Simulation summary

Task: estimate the PBE disordered spins, mean field result for MnCoSi (space group P-62m, no. 189) (transition: Curie).
Answer: MFA Curie temperature from disordered spin configurations 488 K